Calculated properties

Q: What does r²SCAN give for Th2NiPt (Amm2, orthorhombic)?
A: The net spin moment is 0.00 μB/atom.

Task: estimate the r2SCAN+rVV10 result for CsBaF3 (R3c, rhombohedral).
Answer: net spin moment 0.00 μB/atom

Q: What does PBEsol give for Ti3N2 (Immm, orthorhombic)?
A: The net spin moment is 0.00 μB/atom.

Task: estimate the r²SCAN result for ZnSe2S (Ama2, orthorhombic).
Answer: net spin moment 0.00 μB/atom